With r²SCAN+rVV10 with HSE06 band edges, we obtain for Pmn21 Cu2MgSiSe4(010) on I-42d CuGaSe2(101) an Ev(film) - Ev(substrate) of -0.308 eV and an Ec(film) - Ec(substrate) of 0.445 eV.